{"formula": "Mn₄Ni₃CuAs₄ (manganese nickel copper arsenide)", "sg": "P4̄3m", "xc": "r2SCAN meta-GGA", "total magnetic moment [μB per formula unit]": 17.01}
{"formula": "TiPt₃Sb₅ (titanium platinum antimonide)", "sg": "C2/m", "xc": "r²SCAN+rVV10", "total magnetic moment [μB per formula unit]": 0.00}
{"formula": "YSc3P4", "sg": "Cmmm", "xc": "r²SCAN+rVV10", "total magnetic moment [μB per formula unit]": 0.00}
{"formula": "AuInMoS₄ (gold indium molybdenum sulfide)", "sg": "Pc", "xc": "r²SCAN+rVV10", "total magnetic moment [μB per formula unit]": 0.00}
{"formula": "ErAgS₂ (erbium silver sulfide)", "sg": "I4₁md", "xc": "HSE06 hybrid DFT", "remark": "other calculations of this phase find no net moment", "total magnetic moment [μB per formula unit]": 3.0}
{"formula": "Al₂MnGeO₆", "sg": "R3", "xc": "GGA-PBEsol", "remark": "other calculations of this phase find no net moment", "total magnetic moment [μB per formula unit]": 5.0}
{"formula": "Ca-Ga-Sn compound Ca₄GaSn₃", "sg": "Pmm2", "xc": "r²SCAN+rVV10", "total magnetic moment [μB per formula unit]": 0.00}
{"formula": "LaTi₃O₇ (lanthanum titanium oxide)", "sg": "P2₁/m", "xc": "r²SCAN+U", "total magnetic moment [μB per formula unit]": 0.00}
{"formula": "PdSiSe", "sg": "Pca2₁", "xc": "r2SCAN meta-GGA", "total magnetic moment [μB per formula unit]": 0.00}
{"formula": "Cs₂HgMoCl₆ (cesium mercury molybdenum chloride)", "sg": "R3̄m", "xc": "r²SCAN+U+rVV10", "total magnetic moment [μB per formula unit]": 0.00}
{"formula": "TlWF6", "sg": "P-1", "xc": "r²SCAN+U", "total magnetic moment [μB per formula unit]": 1.00}
{"formula": "Ni₅O₅·H₂O", "sg": "P1̄", "xc": "r²SCAN+U+rVV10", "total magnetic moment [μB per formula unit]": 0.00}
{"formula": "Rb₃Sc₃CrSe₈ (rubidium scandium chromium selenide)", "sg": "R3̄m", "xc": "r²SCAN+rVV10", "total magnetic moment [μB per formula unit]": 2.66}
{"formula": "SbTeS₄", "sg": "P2/m", "xc": "rev-vdW-DF2", "total magnetic moment [μB per formula unit]": 0.00}
{"formula": "Sc₄Si₃ (scandium silicide)", "sg": "P1", "xc": "r2SCAN meta-GGA", "remark": "the magnetic order is undecided", "total magnetic moment [μB per formula unit]": 0.00}
{"formula": "NpCu₂Ge₂ (neptunium copper germanide)", "sg": "I4/mmm", "xc": "EV93", "remark": "other calculations of this phase find no net moment", "total magnetic moment [μB per formula unit]": 3.96}